Simulation summary

crystal, symmetry, method, result
Sc₂O₃, "Pna2₁, orthorhombic", rigid-ion Morse (force field), unit-cell volume (Z = 8) 502.1 Å³
wurtzite ZnTe, "P6₃mc, hexagonal", PET-OMat-S+D3(BJ) (machine-learned potential), cell volume 112.9 Å³; number of formula units Z 2
Sc₄C₃, "I4̄3d, cubic", r²SCAN, volume of the unit cell 373.8 Å³; number of formula units Z 4
Fe3Co2, P-3m1, EAM (force field), volume of the conventional unit cell (Z = 1) 66.58 Å³